First-principles data

With r²SCAN+rVV10, we obtain for K3Ac3NpS8 in R-3m a unit cell volume (hexagonal axes, 45 atoms) of 1428 Å³.
With r²SCAN, we obtain for Mg2BeTeO6 in Pnma a unit cell volume (Z = 4) of 398.8 Å³.
Calculations on Sc3ZnN in Pm-3m with PBEsol yield a unit cell volume (5 atoms) of 82.50 Å³.
With MACE-MPA-0 (machine-learned potential), we obtain for In3Al3GaP2As5 in Cm a volume of the unit cell (Z = 2) of 701.6 Å³.
With r²SCAN+SOC, we obtain for Au4In in I4/m a conventional cell volume of 180.3 Å³ and a number of atoms in the cell of 10.
With r²SCAN, we obtain for C3A (Ca3Al2O6) in C2/m a unit cell volume (Z = 2) of 333.1 Å³.
With SOGGA, we obtain for Sc2Mg in Cmcm a volume of the conventional unit cell (12 atoms) of 276.2 Å³ and a volume per atom of 23.02 Å³.
With LDA, we obtain for Hf2TiN3 in Immm a volume of the unit cell (12 atoms) of 126.5 Å³.
With r²SCAN+rVV10, we obtain for Cs3HgBr5 in Pnma a unit-cell volume (36 atoms) of 1438 Å³ and a volume per atom of 39.94 Å³.
Calculations on La2BiNF in I-4m2 with r²SCAN yield a volume of the unit cell (10 atoms) of 240.2 Å³ and a volume per atom of 24.02 Å³.
Calculations on ordered In0.5Ga0.5Se in R-3m with PBEsol yield a volume of the conventional unit cell (hexagonal axes, 12 atoms) of 268.7 Å³.
With PBEsol, we obtain for Pb2SnHg2Te5 in R3m a volume of the conventional unit cell (hexagonal axes) of 908.2 Å³ and a number of atoms in the cell of 30.
With r²SCAN+rVV10, we obtain for Au3Tl3As2 in R-3m a volume of the unit cell (hexagonal axes, 24 atoms) of 603.1 Å³.
Calculations on La2SnN2Se2 in I4/mmm with HSE06 yield a unit-cell volume of 276.9 Å³ and a number of atoms in the cell of 14.
Calculations on Ba4SbN4 in C2 with r²SCAN+rVV10 yield a volume of the unit cell (36 atoms) of 942.1 Å³.
With r²SCAN, we obtain for BaSrIn2Sb2 in P-3m1 a unit cell volume (6 atoms) of 210.2 Å³ and a volume per atom of 35.03 Å³.